DFT results

CdSb2O6 (space group P-31c) was studied in r2SCAN+rVV10, where its energy of formation equals -1.47 eV/atom.
SrSb2SeF (space group I4/mmm) was studied in r2SCAN, where its least plasma energy over polarisations equals 0.09 eV, its share of sunlight that a flat surface absorbs equals 36 %, its plasmonic quality −ε1/ε2 at 633 nm equals 1.71, its reflectance at 633 nm equals 65 % and its transmittance of daylight through a film 10 nm thick equals 77 %.
The (11-20) surface of ZnCd2Se2Te (space group P3m1) (4.4 Å film) was studied in r2SCAN, where its calculated band gap equals 2.39 eV.
Hf2SeBr5 (space group Amm2) was studied in r2SCAN+rVV10, where its volume equals 30.3 Å³/atom.
InTaO3 (space group R-3) was studied in HSE06, where its energy of formation equals -2.29 eV/atom.
D022 TiAl3 was studied in PBEsol, where its volume equals 15.6 Å³/atom.
Within Boltzmann equation in PET-MAD, on a structure that the potential relaxed and DFT didn't, Li2GeTeO6 (space group R3) (temperature: 300) is found to have a mean lattice thermal conductivity at 300 K by the Boltzmann equation in a learned potential of 9.22 W/(m K), a lattice thermal conductivity in its best direction at 300 K by the Boltzmann equation in a learned potential of 11.99 W/(m K), a lattice thermal conductivity in its worst direction at 300 K by the Boltzmann equation in a learned potential of 3.68 W/(m K), a ratio of the best direction's lattice thermal conductivity to the worst's at 300 K by the Boltzmann equation in a learned potential of 3.26, a mean lattice thermal conductivity with one isotope of each element at 300 K by the Boltzmann equation in a learned potential of 9.36 W/(m K) and a mean width of the phonons, as a share of their frequency, at 300 K by the Boltzmann equation in a learned potential of 2.3 %.
Within PBE, HfZrRe4 (space group P-3m1) is found to have a density of 16.09 g/cm³, an energy above competing phases of 0 meV/atom, a cohesive energy of 7.70 eV/atom and a states at Fermi level of 0.82 per eV per atom.
Within LDA, at 0 K, by one route, WO3 (space group P63) is found to have a spontaneous polarisation of 62.4 μC/cm².
VF4 (space group Cmce) was studied in r2SCAN+U+rVV10, where its largest atomic moment equals 0.75 μB, its magnetisation equals 0.00 T and its lead of parallel spins over the best other order equals -14 meV per magnetic atom.
Within SevenNet-l3i5 (machine-learned potential), the rutile-type RhO2 (100) surface (8.9 Å film) is found to have a surface energy of 1.47 J/m2.
Cu was studied in PET-OMAD-S (machine-learned potential), where its shear modulus (Hill average) equals 51.65 GPa, its Young's modulus (Hill average) equals 139.2 GPa, its elastic constant C11 equals 185.3 GPa, its elastic constant C12 equals 135.5 GPa, its elastic constant C44 equals 83.77 GPa and its highest zone-centre vibration of the computed cell equals 250.6 cm⁻¹. When it is measured, the shear modulus is 44 GPa (approximate), the Young's modulus is 130 GPa (fcc, 298 K), the C11 is 168.4 GPa (single crystal, 300 K, adiabatic), the C12 is 123 GPa (fcc, single crystal, 298 K) and the C44 is 75.3 GPa (fcc, single crystal, 298 K).
Within PET-OMat-S+D3(BJ) (machine-learned potential), a sheet of BiSbSe3 (space group R3m) (2 layers) is found to have a cleavage energy of 0.38 J/m2.
Li2MnSnS4 (space group Pc) was studied in r2SCAN, where its largest atomic moment equals 4.20 μB, its magnetisation equals 0.00 T and its lead of parallel spins over the best other order equals -6 meV per magnetic atom.
CoZnGa2 (space group P42nm) was studied in PBE, where its net moment equals 0.00 μB/atom.
HfZr2Sb3 (space group Cmcm) was studied in r2SCAN, where its density equals 8.56 g/cm³, its energy above competing phases equals -8 meV/atom, its cohesive energy equals 4.99 eV/atom and its states at Fermi level equals 0.63 per eV per atom.
Within PBEsol, WRuCuAl5 (space group P4/mmm) is found to have a density of 7.158 g/cm³, a mean distance to the nearest neighbour of 2.615 Å, a lattice constant a of 3.793 Å, a lattice constant c of 7.796 Å and a mean distance from the Ru site to its 12 nearest neighbours of 2.623 Å.
Within r2SCAN, TlGa3 (space group Pmmn) is found to have a density of 7.70 g/cm³, an energy above competing phases of 66 meV/atom, a cohesive energy of 2.58 eV/atom and a states at Fermi level of 0.35 per eV per atom.
K2NaNi3O6 (space group P2/m) was studied in r2SCAN+U, where its volume equals 13.1 Å³/atom.
MgNiPdSn (space group F-43m) was studied in isotropic Eliashberg theory in PBEsol, where its superconducting temperature by isotropic Eliashberg theory equals 0.3 K.
Within HSE06, Hg2BOF3 (space group P21/m) is found to have a calculated least direct gap of 3.94 eV.
NaLi3(NH2)4 (space group I-4) was studied in HSE06, where its volume equals 9.1 Å³/atom.
Within PBEsol, NaCl-type HgS is found to have a density of 9.474 g/cm³, a mean distance to the nearest neighbour of 2.732 Å, a lattice constant a of 5.464 Å and a shortest distance from Hg to another atom of 2.732 Å. In the lab, HgS (alpha, P3121) shows a density of 8.1 g/cm³ (298 K).
Mg2ZrO4 (space group Imma) was studied in PBE (remark: doubtful), where its hole mass (harmonic mean over directions) equals 1.711 m_e.
Within PBE, MgCu2-type BaPt2 is found to have a density of 13.49 g/cm³, an energy above competing phases of -117 meV/atom, a cohesive energy of 5.09 eV/atom and a states at Fermi level of 0.56 per eV per atom.
Within PBEsol+DMFT at 600 K, ramsdellite MnO2 (space group Pnma) (double counting: following, kelvin: 600) is found to have a magnetic ions' share of the states at the poorer edge of the gap by DMFT, taken as 0 if there is no gap or a wide band sets it of 63 %.
LiInSe2 (space group Pna21) was studied in r2SCAN+rVV10, where its energy of formation equals -1.03 eV/atom.
Cs2RbHgH4F (space group I4/mcm) was studied in HSE06, where its calculated band gap equals 4.52 eV.
Within PBEsol, CsCl-type CaHg (space group Pm-3m) is found to have a density of 7.77 g/cm³ and a states at Fermi level of 0.57 per eV per atom.
CsMn2AsPo (space group I4mm) was studied in r2SCAN+rVV10, where its energy of formation equals -0.68 eV/atom.
Within r2SCAN, FeGeO3 (space group P-1) is found to have a net moment of 0.80 μB/atom.
CsCl-type TiOs was studied in LDA, where its calculated band gap equals 0.00 eV. Experiment gives it a band gap of 0 eV (B2, a metal, no gap).